DFT results

Q: What does r2SCAN give for α-Ga₄GeO₈ [C2/m, monoclinic]?
A: The lattice thermal conductivity in its best direction at 300 K by the Boltzmann equation in r2SCAN is 22.52 W/(m K).

Task: estimate the r2SCAN result for a Ga₂Hg₃Ag₂S₂Cl₆(0 0 1) slab [P-1, triclinic].
Answer: surface energy 0.14 J/m2

Q: What does r2SCAN+rVV10 give for Ba2Sr2O(O2)3 [Pmma]?
A: The formation energy is -2.26 eV/atom.

Task: estimate the r2SCAN+rVV10 result for F-43m AlAs(110) on P3121 GeO2(10-10).
Answer: shortest distance across 1.68 Å and interface dipole -1.12 eV

Q: What does LAK give for La₄PTe₂O [P2/m, monoclinic]?
A: The density of states within about 0.2 eV of the Fermi level is 0.433 states/eV per atom.

Task: estimate the HSE06 result for an interstitial hydrogen atom adjacent to a beryllium vacancy defect in wurtzite beryllium oxide [P6₃mc, hexagonal].
Answer: net spin moment (charge +1) 2 μB, net spin moment (charge 0) 1 μB, net spin moment (charge -1) 0 μB and net spin moment (charge -3) 0 μB

Q: What does r2SCAN with HSE06 band edges give for an arsenic vacancy defect in GaCdAsS [R3m, rhombohedral] (in the growth environment that most promotes this defect) (remark: further charges may be stable)?
A: The formation energy with Fermi level at valence band top (charge -3) is 6.70 eV.

Q: What does r2SCAN+rVV10 give for a CdSmCsSe₃(0 1 0) slab [Cmcm, orthorhombic] (remark: 4f levels left out)?
A: The surface semilocal electron affinity is 0.86 eV and the surface semilocal ionisation energy is 3.43 eV.

Task: estimate the r2SCAN result for Ga₂MgSr₃ [P4/mmm, tetragonal].
Answer: elastic constant (C11) 44.6 GPa, elastic constant (C12) 19.7 GPa, elastic constant (C13) 21.3 GPa, elastic constant (C33) 38.6 GPa, elastic constant (C44) 29.1 GPa and elastic constant (C66) 25.0 GPa

Q: What does LDA give for an ordered Ga₀.₅Al₀.₅As(11-20) slab [P-3m1, trigonal] (5.6 Å thick film) (remark: doubtful: it includes the strain energy of another functional's geometry)?
A: The surface energy is 0.80 J/m2.

Q: What does r2SCAN give for MnCoNiGe [P21/m]?
A: The volume is 12.1 Å³/atom.

Task: estimate the r2SCAN+U result for SnCrAlO₆ [P4₂nm, tetragonal] (T = 600 K).
Answer: frequency below which heat is carried in 100 nm grains (50%) 108 cm-1 and frequency below which heat is carried in 100 nm grains (90%) 315 cm-1